DFT results

HSE06 run on Ba2AsI [R-3m] finished: cell volume (hexagonal axes) = 507.6 Å³, number of atoms in the cell = 12